1. Cs2LiOsC6N6 [Fm-3m]: MS1 total magnetic moment per atom 0.1 μB per atom
2. TaW2ReSe8 [Pmm2]: r²SCAN+D3(BJ) total magnetic moment per atom 0.0 μB per atom
3. V6GaSi [Pm-3]: r2SCAN meta-GGA total magnetic moment per atom 0.3 μB per atom
4. Y2Al2Sn3 [C2/m]: r2SCAN meta-GGA total magnetic moment per atom 0.0 μB per atom
5. Cs2NaGdCl6 [Fm-3m]: r²SCAN+rVV10 total magnetic moment per atom 0.7 μB per atom
6. MoBr4 [C2/m], -0.8% uniaxial strain along [001]: optPBE-vdW total magnetic moment per atom 0.2 μB per atom
7. UIn [P4/mmm]: DFT-LDA (remark: doubtful) total magnetic moment per atom 0.7 μB per atom
8. AuGaHfO3 [P21/c]: r²SCAN+rVV10 total magnetic moment per atom 0.0 μB per atom
9. CoNi5Si4 [P21/m]: r2SCAN meta-GGA (remark: the magnetic order is undecided) total magnetic moment per atom 0.0 μB per atom
10. Cd31SnSe24S8 [P1]: HSEsol total magnetic moment per atom 0.0 μB per atom
11. K2Pu2Cl7 [Cmmm]: r²SCAN+rVV10 total magnetic moment per atom 1.0 μB per atom
12. Ti3AsNH [Cmcm]: r2SCAN meta-GGA total magnetic moment per atom 0.0 μB per atom
13. YCrOTe2 [C2/m]: r2SCAN meta-GGA total magnetic moment per atom 0.6 μB per atom
14. MnP4O12 [P21/c]: r²SCAN+U total magnetic moment per atom 0.2 μB per atom
15. Eu2ZnH6 [P-3m1]: DFT (PBEsol) total magnetic moment per atom 1.5 μB per atom
16. TiVO4 [Cmmm]: r2SCAN meta-GGA total magnetic moment per atom 0.2 μB per atom